Calculated properties

1. Fe9O14 [P21/c], double counting: following, bands: pbesol, kelvin: 600: PBEsol+DMFT at 600 K magnetic-ion contribution to the states at the poorer edge of that gap 6 %